At the PET-MAD-S 1.6 (machine-learned potential) level, GeN2Sc8Sn3 (space group Amm2) shows a volume of the unit cell of 556.2 Å³ and a number of formula units Z of 2.
At the HSE06 level, Au2InTi (space group P4/mmm) shows a cell volume (4 atoms) of 73.72 Å³.
According to r2SCAN, Heusler Co2MnGa (space group Fm-3m) has a unit cell volume (16 atoms) of 183.0 Å³.
According to rev-vdW-DF2, rhombohedral sulfur has a unit cell volume (hexagonal axes, 18 atoms) of 407.5 Å³.
According to SevenNet-l3i5 (machine-learned potential), AlCa2O4 (space group I4/mmm) has a conventional cell volume of 165.2 Å³ and a number of formula units Z of 2.
According to N12, Cl6PdSr (space group R-3) has a conventional cell volume (hexagonal axes, 24 atoms) of 623.0 Å³.
At the r2SCAN level, Cd3MgTe4 (space group R3m) shows a volume of the unit cell (hexagonal axes) of 837.3 Å³, a number of atoms in the cell of 24 and a volume per atom of 34.89 Å³.
According to PBEsol, Au3Mg4Sn (space group R-3m) has a cell volume V (hexagonal axes, Z = 3) of 444.0 Å³.
According to MACE-MPA-0 (machine-learned potential), NbPt6V (space group P4/mmm) has a unit cell volume (Z = 1) of 124.6 Å³ and a volume per atom of 15.58 Å³.
According to PET-OMAD-S+D3(BJ) (machine-learned potential), InAl5Sb6 (space group P3m1) has a conventional cell volume (Z = 1) of 347.7 Å³ and a volume per atom of 28.98 Å³.
At the r2SCAN level, N2ThY (space group I41/amd) shows a unit cell volume (16 atoms) of 257.0 Å³ and a volume per atom of 16.06 Å³.
At the r2SCAN+rVV10 level, Na2Se4ThU (space group P2/m) shows a cell volume V of 209.5 Å³ and a number of formula units Z of 1.
According to N12, Co2Mo3Ru10Ta (space group I4/mmm) has a volume of the conventional unit cell of 435.2 Å³ and a number of formula units Z of 2.
According to PBEsol, Ba4NP3Pd8Sb4 (space group I4mm) has a unit-cell volume of 882.9 Å³, a number of formula units Z of 2 and a volume per atom of 22.07 Å³.
At the PBEsol level, Fe3Sb2Ti2 (space group R3m) shows a unit cell volume (hexagonal axes) of 304.9 Å³ and a number of formula units Z of 3.
According to r2SCAN+D4, beryllium peroxide (space group Pa-3) has a unit cell volume (12 atoms) of 77.90 Å³.
According to r2SCAN, Li2Pt3 (space group R-3m) has a unit cell volume (hexagonal axes) of 210.6 Å³, a number of atoms in the cell of 15 and a volume per atom of 14.04 Å³.
According to r2SCAN, V5FeRu2 (space group Cmmm) has a unit cell volume of 204.6 Å³ and a number of formula units Z of 2.
At the PBEsol level, Al12Mo (space group Im-3) shows a unit cell volume of 428.9 Å³ and a number of atoms in the cell of 26.
According to TM, Li2Cd2PSb (space group R3m) has a unit cell volume (hexagonal axes, 18 atoms) of 381.7 Å³ and a volume per atom of 21.20 Å³.
According to r2SCAN, Ba3GeSe5 (space group I4/mcm) has a conventional cell volume (36 atoms) of 1118 Å³.
According to r2SCAN+rVV10, SSe5Sn3 (space group P3m1) has a cell volume V (9 atoms) of 232.0 Å³.
According to SCAN+rVV10, ZrSn2S4Se2 (space group Cm) has a unit-cell volume (Z = 2) of 440.6 Å³ and a volume per atom of 24.48 Å³.
At the HSEsol level, PtV8 (space group I4/mmm) shows a unit cell volume (18 atoms) of 231.3 Å³.
At the r2SCAN level, CdMnOS (space group P4/nmm) (remark: not the ground state) shows a unit cell volume (8 atoms) of 138.9 Å³.
According to r2SCAN+D3(BJ)-ATM, AgInSr3 (space group Cmcm) has a unit-cell volume (20 atoms) of 714.4 Å³.
According to r2SCAN, BBeGaO4 (space group I-4) has a unit-cell volume (Z = 2) of 119.8 Å³ and a volume per atom of 8.560 Å³.
According to r2SCAN+rVV10, CdIn2SSe3 (space group P1) has a conventional cell volume (7 atoms) of 194.6 Å³.
At the Stillinger-Weber (force field) level, HgSeTeZn (space group Cc) shows a conventional cell volume of 448.6 Å³ and a number of atoms in the cell of 16.
According to PET-OMat-S (machine-learned potential), AgIr7 (space group P4/mmm) has a conventional cell volume of 119.2 Å³ and a number of atoms in the cell of 8.
According to LDA, Al6TaTi (space group Cmmm) has a volume of the unit cell of 243.5 Å³ and a number of atoms in the cell of 16.
According to PBEsol, D022 tantalum trialuminide has a unit cell volume (8 atoms) of 124.6 Å³ and a volume per atom of 15.58 Å³.